{"formula": "Ga2 N2 Zn1", "sg": "R-3m", "xc": "r²SCAN", "magnetic moment [μB/formula unit]": 0.00}
{"formula": "O5 Sr3 Ta1", "sg": "P2_1", "xc": "r²SCAN", "magnetic moment [μB/formula unit]": 0.00}
{"formula": "Co4 La1 Mn1", "sg": "Cmmm", "xc": "r²SCAN", "magnetic moment [μB/formula unit]": 9.79}
{"formula": "Sr6MnIn(BO3)6", "sg": "P-1", "xc": "r2SCAN+U", "magnetic moment [μB/formula unit]": 4.00}
{"formula": "K1 Mn3 O6", "sg": "C2/c", "xc": "r2SCAN+U", "remark": "the magnetic order is undecided", "magnetic moment [μB/formula unit]": 10.0}
{"formula": "CsRbAu2", "sg": "I41/acd", "xc": "r²SCAN", "magnetic moment [μB/formula unit]": 0.00}
{"formula": "Ag1 F14 Fe4", "sg": "P2_1/m", "xc": "r2SCAN+U", "magnetic moment [μB/formula unit]": 0.00}
{"formula": "Co3 Cu3 Sn2", "sg": "Pmmm", "xc": "TM", "remark": "another spin order may be lower", "magnetic moment [μB/formula unit]": 2.98}
{"formula": "Hf3SiN2", "sg": "P63/mmc", "xc": "r²SCAN", "magnetic moment [μB/formula unit]": 0.00}
{"formula": "Cu4 Na3 Se4", "sg": "P2/m", "xc": "r2SCAN+rVV10", "magnetic moment [μB/formula unit]": 0.00}
{"formula": "wurtz-kesterite Cu2ZnGeO4", "xc": "r²SCAN", "magnetic moment [μB/formula unit]": 0.00}
{"formula": "CsCdPO4 (cesium cadmium phosphate)", "sg": "P6_3", "xc": "r²SCAN", "magnetic moment [μB/formula unit]": 0.00}
{"formula": "BeP2", "sg": "C2/c", "xc": "r²SCAN", "magnetic moment [μB/formula unit]": 0.00}
{"formula": "Co1 Fe4 Pd1", "sg": "P4/mmm", "xc": "WC", "remark": "another spin order may be lower", "magnetic moment [μB/formula unit]": 12.82}
{"formula": "CuSnO3 (copper(II) stannate)", "sg": "P2_1", "xc": "r2SCAN+rVV10", "magnetic moment [μB/formula unit]": 0.00}
{"formula": "Zr3TiBi4", "sg": "Pmmn", "xc": "r2SCAN+rVV10", "magnetic moment [μB/formula unit]": 0.00}
{"formula": "As17 Si4 Sm18", "sg": "R-3m", "xc": "r²SCAN", "remark": "4f moments left out", "magnetic moment [μB/formula unit]": 0.00}
{"formula": "Ag3 O2 Zn1", "sg": "Pc", "xc": "r²SCAN", "magnetic moment [μB/formula unit]": 0.00}
{"formula": "Bi1 I1 Po1", "sg": "P-3m1", "xc": "rev-vdW-DF2", "magnetic moment [μB/formula unit]": 0.00}
{"formula": "Ni3 O5 V1", "sg": "Pca2_1", "xc": "r2SCAN+U", "magnetic moment [μB/formula unit]": 0.00}
{"formula": "P4 Pa3 Ru7", "sg": "C2/m", "xc": "r²SCAN", "magnetic moment [μB/formula unit]": 0.00}
{"formula": "CaFeOS", "sg": "Cmc21", "xc": "GGA-PBEsol", "magnetic moment [μB/formula unit]": 0.00}
{"formula": "Cr1 Fe4 Pd1", "sg": "F-43m", "xc": "AM05", "magnetic moment [μB/formula unit]": 10.46}
{"formula": "MnCoPtAl", "sg": "F-43m", "xc": "LDA", "magnetic moment [μB/formula unit]": 4.98}